Calculations on In3AlAs3Sb in Pm with PBEsol yield a cell volume of 226.5 Å³, a number of formula units Z of 1 and a volume per atom of 28.31 Å³.
With PET-MAD-S 1.6 (machine-learned potential), we obtain for Rb2CaHfSe4 in C2/m a conventional cell volume of 466.4 Å³, a number of atoms in the cell of 16 and a volume per atom of 29.15 Å³.
With r²SCAN+rVV10, we obtain for Zn4BeS5 in I-4m2 a cell volume V of 366.4 Å³ and a number of formula units Z of 2.
With PBEsol, we obtain for Ru4Al3Sn in Im-3m a cell volume of 223.7 Å³ and a number of formula units Z of 2.